Simulation summary

scandium indium sulfide (Sc3InS6) (space group No. 141) was studied in r²SCAN+rVV10, where its formation enthalpy equals -1.8 eV per atom.
Within r2SCAN, uranium chromium antimonide (U3CrSb5) (space group No. 193) is found to have a formation enthalpy of -0.6 eV per atom.
magnesium platinum zinc silicide (Mg2Pt2ZnSi) (space group No. 72) was studied in r2SCAN, where its formation enthalpy equals -0.7 eV per atom.
Within r²SCAN+rVV10, rhodium thorium bromide (RhTh2Br2) (space group No. 166) is found to have a formation enthalpy of -1.4 eV per atom.